Compound  Symmetry  System  Theory  Result
K3CrRh2Se6  C2/m  -  DFT (r2SCAN)  asymptotic Curie temperature -11 K
zinc metasilicate (ZnSiO3)  Ibam  -  DFT (r2SCAN)  lattice constant a 9.361 Å; cell length b 10.87 Å; c lattice constant 5.475 Å
HfCo6Si6  P6/mmm  -  DFT (r2SCAN)  bulk modulus B0 222 GPa
Ag6Au5In  Immm  -  DFT (r2SCAN)  ε2 at 3 eV excluding the intraband (Drude) term 4.3; ε2 at 5 eV excluding the intraband (Drude) term 4.1
terbium disulfide (TbS2)  P4/nmm  -  DFT (r2SCAN)  spectral width of the indefinite-permittivity range 1.95 eV; average interband ε₂ between 800 and 2500 nm 1.1
bixbyite indium(III) oxide  -  Ge-Ti pair (GeIn–TiIn)  hybrid DFT (HSE06)  binding energy Eb (isolated defects minus complex) for Fermi level at the host's own trapped hole's level -0.33 eV; binding energy Eb (isolated defects minus complex) for Fermi energy at mid-gap -0.33 eV; binding energy Eb (isolated defects minus complex) for Fermi energy at the conduction band edge -0.33 eV; binding energy Eb (isolated defects minus complex) for neutral pair from neutral constituents -0.33 eV
WMo3VC5  Amm2  -  PET-OMat-S (machine-learned potential)  bulk modulus B0 343 GPa
manganese selenite (MnSeO3)  P2_1/c  -  r2SCAN+U  Mn-projected ⟨ωph⟩ 182 cm⁻¹; Se-projected ⟨ωph⟩ 254 cm⁻¹; O-projected ⟨ωph⟩ 413 cm⁻¹